Computed values

1. WNiPd4 (C2/c, No. 15): r²SCAN W-5d N(EF) per eV per W atom 1.33, Ni-3d N(EF) per eV per Ni atom 1.40, Pd-4d N(EF) per eV per Pd atom 0.40
2. Cu2TiTe3 (C2/m, No. 12): r²SCAN Cu-3d N(EF) per eV per Cu atom 0.007, Ti-3d N(EF) per eV per Ti atom 0.14, Te-5s N(EF) per eV per Te atom 0.001, Te-5p N(EF) per eV per Te atom 0.014
3. Bi8Se3 (R-3m): r²SCAN+rVV10 Bi-6s N(EF) per eV per Bi atom 0.006, Bi-6p N(EF) per eV per Bi atom 0.065, Se-4p N(EF) per eV per Se atom 0.020
4. Y3Pd2Si3 (Cmcm, No. 63): r²SCAN Y-4d N(EF) per eV per Y atom 0.41, Pd-4d N(EF) per eV per Pd atom 0.16, Si-3p N(EF) per eV per Si atom 0.22
5. Cu3NiSe4 (P-43m): r²SCAN Cu-3d N(EF) per eV per Cu atom 0.52, Ni-3d N(EF) per eV per Ni atom 1.04, Se-4p N(EF) per eV per Se atom 0.85
6. Li2TaVSe4 (P-6m2, No. 187): r²SCAN Ta-5d N(EF) per eV per Ta atom 0.42, V-3d N(EF) per eV per V atom 0.52, Se-4p N(EF) per eV per Se atom 0.058
7. ScPd2Ge (Cmcm, No. 63): r²SCAN Sc-3d N(EF) per eV per Sc atom 0.55, Pd-4d N(EF) per eV per Pd atom 0.18, Ge-4s N(EF) per eV per Ge atom 0.024, Ge-4p N(EF) per eV per Ge atom 0.41
8. BaSr2Au2 (P4/mbm, No. 127): r²SCAN Ba-5d N(EF) per eV per Ba atom 0.94, Sr-4d N(EF) per eV per Sr atom 0.51, Au-5d N(EF) per eV per Au atom 0.033
9. Fe4Pd5Pt (P4/mmm, No. 123): r²SCAN Fe-3d N(EF) per eV per Fe atom 0.82, Pd-4d N(EF) per eV per Pd atom 0.27, Pt-5d N(EF) per eV per Pt atom 0.76
10. MgAg6In5 (C2/m): r²SCAN Ag-4d N(EF) per eV per Ag atom 0.052, In-5s N(EF) per eV per In atom 0.13, In-5p N(EF) per eV per In atom 0.41
11. SrAg4Sb2 (R-3m, No. 166): r²SCAN Sr-4d N(EF) per eV per Sr atom 0.23, Ag-4d N(EF) per eV per Ag atom 0.017, Sb-5s N(EF) per eV per Sb atom 0.006, Sb-5p N(EF) per eV per Sb atom 0.15
12. La3MgBi5 (P6_3/mcm, No. 193): r²SCAN+rVV10 La-5d N(EF) per eV per La atom 0.35, La-4f N(EF) per eV per La atom 0.13, Bi-6s N(EF) per eV per Bi atom 0.012, Bi-6p N(EF) per eV per Bi atom 0.69
13. TiPdIn (P63/mmc): r²SCAN Ti-3d N(EF) per eV per Ti atom 1.21, Pd-4d N(EF) per eV per Pd atom 0.20, In-5s N(EF) per eV per In atom 0.029, In-5p N(EF) per eV per In atom 0.29
14. Ni2IrSe4 (Imma, No. 74): r²SCAN Ni-3d N(EF) per eV per Ni atom 0.64, Ir-5d N(EF) per eV per Ir atom 0.52, Se-4p N(EF) per eV per Se atom 0.47
15. Ti4Pd5Ag (P4/mmm, No. 123): r²SCAN Ti-3d N(EF) per eV per Ti atom 1.32, Pd-4d N(EF) per eV per Pd atom 0.31, Ag-4d N(EF) per eV per Ag atom 0.063
16. FeCu6Zn5 (Cmmm): r²SCAN Fe-3d N(EF) per eV per Fe atom 1.17, Cu-3d N(EF) per eV per Cu atom 0.084, Zn-3d N(EF) per eV per Zn atom 0.007
17. YMg8Zn4 (I4/mmm, No. 139): r²SCAN Y-4d N(EF) per eV per Y atom 0.99, Zn-3d N(EF) per eV per Zn atom 0.005
18. Th2RuPt3Si4 (P-4m2, No. 115): r²SCAN Th-6d N(EF) per eV per Th atom 0.42, Th-5f N(EF) per eV per Th atom 0.21, Ru-4d N(EF) per eV per Ru atom 0.31, Pt-5d N(EF) per eV per Pt atom 0.099, Si-3p N(EF) per eV per Si atom 0.18
19. Sr2Pd5Sb2 (P4/mmm, No. 123): r²SCAN Sr-4d N(EF) per eV per Sr atom 0.30, Pd-4d N(EF) per eV per Pd atom 0.21, Sb-5s N(EF) per eV per Sb atom 0.060, Sb-5p N(EF) per eV per Sb atom 0.47
20. NiPt3Ge (Pnma, No. 62): r²SCAN Ni-3d N(EF) per eV per Ni atom 1.18, Pt-5d N(EF) per eV per Pt atom 0.41, Ge-4s N(EF) per eV per Ge atom 0.067, Ge-4p N(EF) per eV per Ge atom 0.17
21. V2NiB2 (P4/mbm, No. 127): r²SCAN V-3d N(EF) per eV per V atom 1.23, Ni-3d N(EF) per eV per Ni atom 0.83, B-2p N(EF) per eV per B atom 0.096
22. Rh3Ge2 (Cmcm, No. 63): r²SCAN Rh-4d N(EF) per eV per Rh atom 0.75, Ge-4s N(EF) per eV per Ge atom 0.029, Ge-4p N(EF) per eV per Ge atom 0.17
23. TiNiPtIn (F-43m, No. 216): r²SCAN Ti-3d N(EF) per eV per Ti atom 1.38, Ni-3d N(EF) per eV per Ni atom 0.97, Pt-5d N(EF) per eV per Pt atom 0.37, In-5s N(EF) per eV per In atom 0.032, In-5p N(EF) per eV per In atom 0.34
24. CaPt2Si4 (Pnma, No. 62): r²SCAN Ca-3d N(EF) per eV per Ca atom 0.059, Pt-5d N(EF) per eV per Pt atom 0.050, Si-3p N(EF) per eV per Si atom 0.075
25. Ca2CuZn (P4/mmm, No. 123): r²SCAN Ca-3d N(EF) per eV per Ca atom 0.76, Cu-3d N(EF) per eV per Cu atom 0.064, Zn-3d N(EF) per eV per Zn atom 0.007
26. Ca2YMg2 (Cmmm): r²SCAN Ca-3d N(EF) per eV per Ca atom 0.84, Y-4d N(EF) per eV per Y atom 1.14
27. Zr2ZnP (Amm2, No. 38): r²SCAN Zr-4d N(EF) per eV per Zr atom 0.95, Zn-3d N(EF) per eV per Zn atom 0.033, P-3p N(EF) per eV per P atom 0.051
28. Fe9Co7 (Pm-3m, No. 221): r²SCAN Fe-3d N(EF) per eV per Fe atom 0.15, Co-3d N(EF) per eV per Co atom 0.091
29. TiNb7 (I4/mmm): r²SCAN Ti-3d N(EF) per eV per Ti atom 1.95, Nb-4d N(EF) per eV per Nb atom 1.29
30. Pd2As (Amm2): r²SCAN Pd-4d N(EF) per eV per Pd atom 0.38, As-4s N(EF) per eV per As atom 0.093, As-4p N(EF) per eV per As atom 0.51
31. Ni3Sn2 (R-3m, No. 166): r²SCAN Ni-3d N(EF) per eV per Ni atom 0.66, Sn-5s N(EF) per eV per Sn atom 0.053, Sn-5p N(EF) per eV per Sn atom 0.32
32. Y4Ru3Zn (P4/mmm, No. 123): r²SCAN Y-4d N(EF) per eV per Y atom 0.41, Ru-4d N(EF) per eV per Ru atom 0.43, Zn-3d N(EF) per eV per Zn atom 0.010